First-principles data

We ran r2SCAN, harmonic on PdSn$_2$ [F-43m, #216] and found that its first phonon band gap edge ratio from r2SCAN (upper/lower, 1 when there is no gap) is 1, its r2SCAN zero-point vibrational energy is 18.5 meV per atom and its r2SCAN phonon entropy S$_{ph}$(298 K) is 138.0 J/(mol K).
We ran DFT-r2SCAN on B$_4$CrHf [Cmmm, #65] and found that its energy above hull (E$_{hull}$) is 22 meV per atom, its cohesive energy is 6.46 eV per atom, its D(E$_F$) is 0.24 per eV per atom, its bare Sommerfeld coefficient is 3.36 mJ/(mol K²), its mass per unit volume is 8.53 g/cc and its formation enthalpy with spin-orbit coupling is -0.686 eV per atom.
When CoTaZn [Cmcm, #63] is calculated with DFT-r2SCAN, the energy above hull (E$_{hull}$) is 72 meV per atom, the cohesive energy is 4.84 eV per atom, the D(E$_F$) is 0.58 per eV per atom, the bare Sommerfeld coefficient is 4.08 mJ/(mol K²), the mass per unit volume is 12.35 g/cc and the formation enthalpy with spin-orbit coupling is -0.127 eV per atom.
When O$_6$PtSr$_3$Zn [R-3c, #167] is calculated with DFT-r2SCAN, the bulk modulus (300 K) is 114 GPa, the heat capacity at constant pressure (T = 300 K) is 234 J/(mol K) and the gravimetric heat capacity (T = 300 K) is 0.378 J/g·K.
We ran DFT-r2SCAN on CuHfZr$_2$ [P4/mmm, #123] and found that its energy above hull (E$_{hull}$) is 32 meV per atom, its cohesive energy is 5.49 eV per atom, its D(E$_F$) is 0.62 per eV per atom, its bare Sommerfeld coefficient is 5.84 mJ/(mol K²), its mass per unit volume is 8.82 g/cc and its formation enthalpy with spin-orbit coupling is -0.083 eV per atom.
When Cu$_2$MgY [P6$_3$/mmc, #194] is calculated with DFT-PBEsol, the lowest optical-branch frequency at the BZ center (negative for an imaginary mode) is 80.37 cm^-1, the average linear CTE at room temperature is 15.23 ppm/°C, the overall Grueneisen parameter (T = 300 K) is 1.602, the C$_p$ at room temperature is 99.04 J/(mol K) and the 298.15 K entropy is 145.84 J/(mol K).
When BaBi$_2$Cu [P4/nmm, #129] is calculated with r2SCAN+rVV10, the energy above hull (E$_{hull}$) is 110 meV per atom, the cohesive energy is 3.37 eV per atom, the D(E$_F$) is 0.51 per eV per atom, the bare Sommerfeld coefficient is 4.76 mJ/(mol K²), the mass per unit volume is 8.47 g/cc and the formation enthalpy with spin-orbit coupling is -0.523 eV per atom.
We ran DFT-r2SCAN on NbZn$_{16}$ [Cmcm, #63] and found that its energy above hull (E$_{hull}$) is 0.0 meV per atom, its cohesive energy is 1.82 eV per atom, its D(E$_F$) is 0.21 per eV per atom, its bare Sommerfeld coefficient is 8.7 mJ/(mol K²) and its mass per unit volume is 7.68 g/cc.
When BaGa$_2$GeMn [P4/mmm, #123] is calculated with DFT-r2SCAN, the energy above hull (E$_{hull}$) is 161 meV per atom, the cohesive energy is 3.30 eV per atom, the D(E$_F$) is 0.32 per eV per atom, the bare Sommerfeld coefficient is 3.75 mJ/(mol K²) and the mass per unit volume is 6.08 g/cc.
When As$_2$Mn [C2/m, #12] is calculated with DFT-r2SCAN, the energy above hull (E$_{hull}$) is 209 meV per atom, the cohesive energy is 3.08 eV per atom, the D(E$_F$) is 0.34 per eV per atom, the bare Sommerfeld coefficient is 2.40 mJ/(mol K²) and the mass per unit volume is 6.68 g/cc.
We ran DFT-r2SCAN on NaCa$_2$Al$_2$(PO$_4$)$_2$(OH)F$_4$·2H$_2$O [P2$_1$/m, #11] and found that its heat capacity at 50 K and constant volume is 43 J/(mol K), its heat capacity at 100 K and constant volume is 148 J/(mol K), its heat capacity at 200 K and constant volume is 310 J/(mol K), its heat capacity at 298 K and constant volume is 408 J/(mol K), its heat capacity at 600 K and constant volume is 543 J/(mol K) and its heat capacity at 1000 K and constant volume is 602 J/(mol K).
When Ga$_2$Pt$_2$Y [P4/nmm, #129] is calculated with DFT-r2SCAN, the energy above hull (E$_{hull}$) is 5 meV per atom, the cohesive energy is 5.28 eV per atom, the D(E$_F$) is 0.48 per eV per atom, the bare Sommerfeld coefficient is 5.70 mJ/(mol K²), the mass per unit volume is 11.26 g/cc and the formation enthalpy with spin-orbit coupling is -1.033 eV per atom.
When Ta$_2$C (tantalum hemicarbide) [P6$_3$mc, #186] is calculated with r2SCAN, harmonic, the first phonon band gap edge ratio from r2SCAN (upper/lower, 1 when there is no gap) is 2.71, the r2SCAN zero-point vibrational energy is 59.1 meV per atom and the r2SCAN phonon entropy S$_{ph}$(298 K) is 72.9 J/(mol K). When Ta2C (P-3m1) is measured, the standard entropy is 20.7 cal/(mol K) (298 K).
When BiMo$_3$ [Pm-3n, #223] is calculated with DFT-PBEsol, the lowest optical-branch frequency at the BZ center (negative for an imaginary mode) is 68.55 cm^-1, the average linear CTE at room temperature is 8.250 ppm/°C, the overall Grueneisen parameter (T = 300 K) is 2.251, the C$_p$ at room temperature is 98.68 J/(mol K) and the 298.15 K entropy is 140.72 J/(mol K).
When Ag$_2$Cl$_8$K$_3$Mn [P-3m1, #164] is calculated with r2SCAN+U+rVV10, the energy above hull (E$_{hull}$) is 92 meV per atom, the D(E$_F$) is 0.12 per eV per atom, the bare Sommerfeld coefficient is 4.1 mJ/(mol K²) and the mass per unit volume is 2.94 g/cc.
When BaZnGa2 [R-3m] is calculated with DFT-r2SCAN, the energy above hull (E$_{hull}$) is 96 meV per atom, the cohesive energy is 2.67 eV per atom, the D(E$_F$) is 0.46 per eV per atom, the bare Sommerfeld coefficient is 4.32 mJ/(mol K²) and the mass per unit volume is 5.64 g/cc.
When CoSn$_2$ (cobalt distannide) [I4/mcm, #140] is calculated with PBEsol+DMFT, the electronic specific-heat coefficient γ is 4.686 mJ/(mol K²).
We ran PBEsol+DMFT on CaCuO2 [P4/mmm] (+1.6% biaxial strain in the (110) plane, other dimensions held) and found that its electronic specific-heat coefficient γ is 4.024 mJ/(mol K²).
We ran r2SCAN+rVV10 on Se$_4$VZr [C2/m, #12] and found that its energy above hull (E$_{hull}$) is 78 meV per atom, its cohesive energy is 4.77 eV per atom, its D(E$_F$) is 0.26 per eV per atom, its bare Sommerfeld coefficient is 3.72 mJ/(mol K²) and its mass per unit volume is 5.49 g/cc.
We ran r2SCAN+U, quasi-harmonic to first order, at constant pressure, with the electrons' part, if any on CuO (cupric oxide) [P4$_2$/m, #84] and found that its C$_P$ (r²SCAN+U, T = 300 K) is 40.0 J/(mol K). In the lab, CuO (C2/c) shows a heat capacity of 42.2 J/(mol K) (298 K, printed as molar C_V).
When Ca$_5$Mg$_4$ [C2/m, #12] is calculated with DFT-r2SCAN, the energy above hull (E$_{hull}$) is 47 meV per atom, the cohesive energy is 1.96 eV per atom, the D(E$_F$) is 0.88 per eV per atom, the bare Sommerfeld coefficient is 18.72 mJ/(mol K²) and the mass per unit volume is 1.67 g/cc.
When Ta4Co3Ir3Al6 [Fmm2] (Fmm2 order with 50% unlike pairs) is calculated with PBEsol+DMFT, the electronic specific-heat coefficient γ is 57.02 mJ/(mol K²).
When Co$_3$Ni$_5$ [P2/m, #10] is calculated with PBEsol+DMFT, the electronic specific-heat coefficient γ is 184.96 mJ/(mol K²).
We ran DFT-r2SCAN on N$_3$YZr$_2$ [I4/mmm, #139] and found that its energy above hull (E$_{hull}$) is 46 meV per atom, its cohesive energy is 6.90 eV per atom, its D(E$_F$) is 0.25 per eV per atom, its bare Sommerfeld coefficient is 3.54 mJ/(mol K²) and its mass per unit volume is 6.77 g/cc.
When BiCrGaO$_5$ [C2/c, #15] is calculated with r2SCAN+U, the energy above hull (E$_{hull}$) is 92 meV per atom, the D(E$_F$) is 0.17 per eV per atom, the bare Sommerfeld coefficient is 3.20 mJ/(mol K²), the mass per unit volume is 7.07 g/cc and the formation enthalpy with spin-orbit coupling is -1.769 eV per atom.
When SnP$_3$ (tin triphosphide) [R-3m, #166] is calculated with DFT-r2SCAN, the cohesive energy is 3.38 eV per atom, the D(E$_F$) is 0.21 per eV per atom, the bare Sommerfeld coefficient is 2.00 mJ/(mol K²), the mass per unit volume is 4.13 g/cc and the formation enthalpy with spin-orbit coupling is -0.022 eV per atom. Measurements on it find a density of 4.1 g/cm³ (273 K).
When SmIr2Ge2 [P4/nmm] is calculated with DFT-r2SCAN (remark: 4f levels left out), the energy above hull (E$_{hull}$) is 0.0 meV per atom, the D(E$_F$) is 0.47 per eV per atom, the bare Sommerfeld coefficient is 5.55 mJ/(mol K²), the mass per unit volume is 12.53 g/cc and the formation enthalpy with spin-orbit coupling is -0.856 eV per atom.
When Sc3Au2Ga3 [Cmcm] is calculated with DFT-r2SCAN, the energy above hull (E$_{hull}$) is 15 meV per atom, the cohesive energy is 4.19 eV per atom, the D(E$_F$) is 0.47 per eV per atom, the bare Sommerfeld coefficient is 8.80 mJ/(mol K²), the mass per unit volume is 8.15 g/cc and the formation enthalpy with spin-orbit coupling is -0.784 eV per atom.
When CdHg$_2$S$_3$ [Cmc2$_1$, #36] is calculated with r2SCAN+rVV10, the vibrational entropy at 50 K is 64.8 J/(mol K), the vibrational entropy at 100 K is 118.8 J/(mol K), the vibrational entropy at 200 K is 198.6 J/(mol K), the vibrational entropy at 298 K is 252.6 J/(mol K), the vibrational entropy at 600 K is 354.0 J/(mol K) and the vibrational entropy at 1000 K is 429.6 J/(mol K).
When FePS [P2$_1$/c, #14] is calculated with DFT-r2SCAN, the heat capacity at 50 K and constant volume is 2.4 J/(mol K), the heat capacity at 100 K and constant volume is 17.4 J/(mol K), the heat capacity at 200 K and constant volume is 46.8 J/(mol K), the heat capacity at 298 K and constant volume is 59.7 J/(mol K), the heat capacity at 600 K and constant volume is 70.5 J/(mol K) and the heat capacity at 1000 K and constant volume is 73.2 J/(mol K).
When Te$_8$Ti$_3$V [R-3m, #166] is calculated with PBEsol+DMFT, the electronic specific-heat coefficient γ is 40.00 mJ/(mol K²).
When CGaMnV [P-3m1, #164] is calculated with DFT-r2SCAN, the energy above hull (E$_{hull}$) is 37 meV per atom, the cohesive energy is 4.97 eV per atom, the D(E$_F$) is 0.46 per eV per atom, the bare Sommerfeld coefficient is 4.28 mJ/(mol K²) and the mass per unit volume is 6.75 g/cc.